chalcopyrite AgGaS2 (space group I-42d)
functional: r²SCAN
slope of E$_g$(T) at room temperature from lattice expansion alone: -0.08 meV/K
ΔE$_g$ from zero-point lattice expansion: -18 meV
thermal expansion contribution to the band gap renormalization at room temperature (including zero-point expansion): -31 meV

hafnium zirconate (space group P-1, no. 2)
functional: r²SCAN
(∂E$_g$/∂T)_V at room temperature: -0.47 meV/K
zero-point vibrational correction to the bandgap without lattice expansion: -483 meV
constant-volume vibrational band-gap renormalisation at room temperature: -552 meV

MgGeP2 (space group I-42d)
functional: r²SCAN
(∂E$_g$/∂T)_V at room temperature: -0.38 meV/K
zero-point vibrational correction to the bandgap without lattice expansion: -75 meV
constant-volume vibrational band-gap renormalisation at room temperature: -150 meV

KHoS$_2$ (space group R-3m, no. 166)
functional: r²SCAN
remark: 4f levels left out
(∂E$_g$/∂T)_V at room temperature: -0.43 meV/K
zero-point vibrational correction to the bandgap without lattice expansion: -161 meV
constant-volume vibrational band-gap renormalisation at room temperature: -236 meV